{"compound": "Sr2ZnNi3Si4N2", "space_group": "No. 21", "method": "DFT (r2SCAN)", "mean distance from Zn to its 4 nearest neighbours [Å]": 2.411}